First-principles data

Zr2Rh4NiIr (Cmmm) by r2SCAN → volume of the conventional unit cell 238.9 Å³, number of atoms in the cell 16, volume per atom 14.93 Å³